First-principles data

* Co3AgC (No. 221): PBEsol+DMFT largest lasting moment of a d shell in the paramagnet 0.691 μB, largest instantaneous moment of a d shell 1.540 μB, mass enhancement of the quasiparticles 2.775
* MgCu5S5Se (No. 156): PBEsol+DMFT largest lasting moment of a d shell in the paramagnet 0.035 μB, largest instantaneous moment of a d shell 0.563 μB, mass enhancement of the quasiparticles 1.036
* MgNiGa (No. 107): PBEsol+DMFT largest lasting moment of a d shell in the paramagnet 0.038 μB, largest instantaneous moment of a d shell 0.914 μB, mass enhancement of the quasiparticles 1.137
* TiNi (No. 129): PBEsol+DMFT largest lasting moment of a d shell in the paramagnet 0.187 μB, largest instantaneous moment of a d shell 1.652 μB, mass enhancement of the quasiparticles 1.268
* MnGeN2 (No. 194): PBEsol+DMFT largest lasting moment of a d shell in the paramagnet 2.690 μB, largest instantaneous moment of a d shell 2.998 μB
* SrRuO4F (C2/m): PBEsol+DMFT largest lasting moment of a d shell in the paramagnet 0.496 μB, largest instantaneous moment of a d shell 1.713 μB, mass enhancement of the quasiparticles 1.327
* HfZrMoSe6 (R3): PBEsol+DMFT largest lasting moment of a d shell in the paramagnet 1.519 μB, largest instantaneous moment of a d shell 2.257 μB
* TaTiCo4Al4 (No. 65): PBEsol+DMFT largest lasting moment of a d shell in the paramagnet 0.704 μB, largest instantaneous moment of a d shell 1.606 μB, mass enhancement of the quasiparticles 2.223